Computed values

Q: What does r2SCAN give for amorphous SiO2/largely crystalline HfO2 with an oxide layer of 75% Dy and 25% Cs (remark: a learned potential made the glass)?
A: The threshold shift is -0.760 V, the added thickness is 2.876 Å and the energy per cation from its crystalline oxide is -0.507 eV.

Task: estimate the r²SCAN+rVV10 result for silver tungsten sulfide (space group P-42m) (absolute temperature 300 K).
Answer: lattice thermal conductivity within one 100 nm grain (a) 1.9 W/(m K), lattice thermal conductivity within one 100 nm grain (b) 1.9 W/(m K) and lattice thermal conductivity within one 100 nm grain (c) 0.64 W/(m K)